Q: What does r2SCAN+D3(BJ) give for an ultrathin sheet of silicon monotelluride (#36) (3 layers)?
A: The cleaving energy is 0.31 J m⁻².

Task: estimate the r2SCAN result for SnS2 (P21).
Answer: softest optical mode frequency at q = 0 (negative if unstable) 31.26 1/cm

Task: estimate the PBEsol result for NbCrCo (Imma) (at 12 GPa).
Answer: V/N 12.3 A^3/atom

Q: What does r2SCAN give for BaLa2(Te3O8)(TeO3)2 (#15)?
A: The mean on-site force constant Φ_ii of Ba is 82 N/m, the mean on-site force constant Φ_ii of La is 170 N/m, the mean on-site force constant Φ_ii of Te is 483 N/m and the mean on-site force constant Φ_ii of O is 193 N/m.

Task: estimate the r2SCAN result for SrAu2Zn (#62).
Answer: ε″ (interband, 0.5 eV) 70, ε″ (interband, 0.75 eV) 41, ε″ (interband, 1 eV) 26, ε″ (interband, 1.25 eV) 20, ε″ (interband, 1.5 eV) 17 and ε″ (interband, 2 eV) 14

Task: estimate the r2SCAN result for BaCu2O4 (#88).
Answer: total magnetic moment per atom 0.00 Bohr magnetons per atom

Task: estimate the r2SCAN result for ScZr5P6 (#12).
Answer: ε″ (interband, 0.5 eV) 42, ε″ (interband, 0.75 eV) 16, ε″ (interband, 1 eV) 11, ε″ (interband, 1.25 eV) 8.4, ε″ (interband, 1.5 eV) 6.7 and ε″ (interband, 2 eV) 7.6

Q: What does r2SCAN give for La2NiSi3 (#69)?
A: The unscreened Drude plasma frequency ħω_p is 2.65 eV, the smallest principal Drude plasma energy ħω_p is 2.58 eV, the lowest volume plasmon energy E_p is 14.10 eV, the fraction of incident sunlight absorbed by an opaque specimen is 52 %, the luminous transmittance of a 10 nm thick film is 27 % and the spectral width of the hyperbolic regime is 0.00 eV.